Task: estimate the r2SCAN meta-GGA result for Pt2PdLa [P4/mmm, No. 123].
Answer: quadrupole coupling size (Pd) 179 MHz and highest NQR line (Pd) 53.7 MHz

Q: What does r2SCAN meta-GGA give for Pt8PdCa2Sr [R-3m, No. 166]?
A: The unscreened plasma energy of free electrons is 3.49 eV, the least unscreened plasma energy over polarisations is 2.35 eV, the plasmonic quality −ε1/ε2 at 633 nm is 0.42, the sunlight absorbed by an opaque piece is 36 %, the daylight through a 10 nm film is 22 % and the width of hyperbolic range is 0.00 eV.

Task: estimate the r2SCAN meta-GGA result for Ir3ZrY2 [P-3m1, No. 164].
Answer: width of hyperbolic range 0.00 eV and mean interband ε2 from 800 to 2500 nm 32

Task: estimate the r2SCAN meta-GGA result for K substituting for La in LaPd4Se2 [P42/mnm] (1 in 4).
Answer: lattice constant a 7.887 Å, lattice constant c 4.139 Å, mean distance from the doped site to its 18 nearest neighbours 3.416 Å and change in volume per atom 0.564 %

Q: What does r2SCAN meta-GGA give for Al4PtGe5 [P-3m1, No. 164]?
A: The volume is 20.6 Å³ per atom.

Task: estimate the r2SCAN and r2SCAN+rVV10 result for Mg3ZnSe4 [P-43m].
Answer: highest polar longitudinal frequency 343 cm-1

Task: estimate the DFT (PBEsol) result for Sr2Y2O2S3 [C2/m] (on the lattice of Sr2Bi2O2S3) (remark: doubtful).
Answer: hole mass (harmonic mean over directions) 0.620 m_e

Task: estimate the r2SCAN+U result for MnMg4O5 [C2/m, No. 12].
Answer: energy above hull 16 meV/atom and density 3.99 g/cm³

Task: estimate the r2SCAN+rVV10 result for the BeKBAs2(101) surface [I-4m2, No. 119].
Answer: surface energy 0.30 J/m²

Q: What does r2SCAN+rVV10 and r2SCAN give for HfZr2Se6 [P-3m1]?
A: The strongest infrared line is 117 cm-1, the strongest infrared line's intensity is 3051 km/mol, the total infrared intensity is 4677 km/mol and the highest polar longitudinal frequency is 266 cm-1.

Q: What does r2SCAN+U give for MoAmO4 [C2/c, No. 15] (remark: Five compounds that might be among its lowest competing phases went uncalculated, so the energy above the hull may be too low)?
A: The energy above hull is 20 meV/atom.

Task: estimate the r2SCAN+rVV10 result for PuKCl6 [C2/m, No. 12].
Answer: distance to the next valence band of its spin 0.06 eV

Task: estimate the MACE-MPA-0 (machine-learned potential) result for TaPd3 [Pmmn] (on the lattice of TaNi3) (remark: without LO-TO splitting).
Answer: highest zone-center phonon frequency 349 cm⁻¹

Q: What does r2SCAN+rVV10 give for NpUBaS6 [P-31c, No. 163]?
A: The nearest neighbours (U–S) is 2.55 Å, the nearest neighbours (Np–S) is 2.67 Å and the nearest neighbours (Ba–S) is 3.16 Å.

Q: What does r2SCAN meta-GGA give for the PbIn2Mg3Gd3(11-21) surface [P-62m, No. 189] (remark: on the MgPb side of (11−21), O next to Gd and Mg, H to Gd and In)?
A: The barrier to splitting adsorbed H2O in r2SCAN is 0.32 eV and the transition-state energy for splitting H2O in r2SCAN is -0.579 eV.

Q: What does r2SCAN with HSE06 band edges give for Cu on La's site in LaCuSe2 [P21/c] (in the growth that favours it most)?
A: The formation energy with Fermi level at valence band top (charge -1) is 1.91 eV, the formation energy with Fermi level at valence band top (charge -2) is 2.69 eV and the formation energy with Fermi level at valence band top (charge -4) is 7.00 eV.